[r2SCAN+rVV10] RbPbBrCl2 (P4/mbm): magnetic moment = 0.00 μB per formula unit
[HSE06] CoTeMoO6 (P21212) (remark: not the ground state): magnetic moment = 3.00 μB per formula unit
[r²SCAN] Hf3O4H4 (C2/m): magnetic moment = 0.00 μB per formula unit
[r²SCAN] MgIrO4 (P21/c): magnetic moment = 0.00 μB per formula unit
[HSEsol] Cu16Be7SnGeSi7Te32 (P-42m): magnetic moment = 0.00 μB per formula unit
[HSE06] wurtzite-derived Zn3MoN4: magnetic moment = 0.00 μB per formula unit
[r²SCAN] V2TiMoO8 (Cmm2) (remark: another spin order may be lower): magnetic moment = 4.00 μB per formula unit
[r²SCAN] K2CaSi4 (R3m): magnetic moment = 0.00 μB per formula unit
[r²SCAN] Na3W4O12 (Im-3): magnetic moment = 0.00 μB per formula unit
[HSE06] MnSn2O6 (Pbcn) (remark: the magnetic order is undecided): magnetic moment = 0.00 μB per formula unit
[GGA-PBEsol] VHg (Pm-3m) (remark: not the ground state): magnetic moment = 2.04 μB per formula unit
[r²SCAN] Ni3Hg2S2 (R-3m): magnetic moment = 0.00 μB per formula unit
[r²SCAN] LiSb2Te (P-3m1): magnetic moment = 0.00 μB per formula unit
[HSE06] Sc2MoO5 (C2/m): magnetic moment = 0.00 μB per formula unit
[MS-B86bl] In2FeCo9N3 (P-3m1) (remark: another spin order may be lower): magnetic moment = 14.4 μB per formula unit
[r²SCAN] Tc2Fe3Ga3 (Immm): magnetic moment = 0.00 μB per formula unit
[r2SCAN+rVV10] Y2GeTe4 (P1): magnetic moment = 0.00 μB per formula unit
[PBEsol+SOC] UAl3 (Pm-3m) (remark: not the ground state): magnetic moment = 1.77 μB per formula unit
[r²SCAN] ScCoRh2C (P4/mmm): magnetic moment = 0.00 μB per formula unit
[r2SCAN+rVV10] Th2Cu2Sn (Cmmm): magnetic moment = 0.00 μB per formula unit
[r²SCAN] ZrPt2Cu (P4/mmm): magnetic moment = 0.00 μB per formula unit
[r2SCAN+U] Tl4MoF7 (C2/m): magnetic moment = 0.00 μB per formula unit
[r2SCAN+rVV10] MgMnSb2S4Br2 (C2/m): magnetic moment = 0.00 μB per formula unit
[r²SCAN] BaAg (Pnma): magnetic moment = 0.00 μB per formula unit